| compound | symmetry | system | functional | result |
|---|---|---|---|---|
| tetragonal Pt2Cu5Au | I4/mmm | - | r2SCAN | shear modulus 59.8 GPa; Young's modulus 162 GPa; Poisson ratio 0.36; density 14.1 g/cm³; hydrostatic bulk modulus 187 GPa; universal anisotropy index 1.3 |
| tetragonal MgMn2Ni9 | P4/mmm | - | r2SCAN | wavelength (dip in reflectance) 720 nm; reflectance (dip in reflectance) 55 % |
| tetragonal BaPt4Si4 | I4/m | - | r2SCAN | states at the Fermi level 0.22 per eV per atom |
| orthorhombic CdSb2 | Pna21 | (010)-oriented surface, Sb-terminated, with Cd beneath, from the bulk band edges | r2SCAN+rVV10 | surface ionization energy 5.21 eV |
| monoclinic Ag2CuAl3 | Pm | - | PBEsol | lowest optical phonon at the zone centre (negative if imaginary) 84.35 cm⁻¹; electron-phonon coupling constant λ 0.410; electrons' mean free path at 300 K 11.66 nm |
| MgHgZnTe3 | Cm | (010) surface, 4.5 Å film | HSEsol | surface ionization energy 5.97 eV |
| V3Cr2Ga | P4/mmm | - | r2SCAN | shear modulus 73.3 GPa; Young's modulus 183 GPa; Poisson ratio 0.25; density 6.79 g/cm³; hydrostatic bulk modulus 122 GPa; universal anisotropy index 0.10 |
| tetragonal Na5Pr4Si4O16F | I-4 | vacant F site, defect formation energy minimized over growth conditions | r2SCAN with HSE06 band edges | formation energy with Fermi level in mid gap -1.24 eV |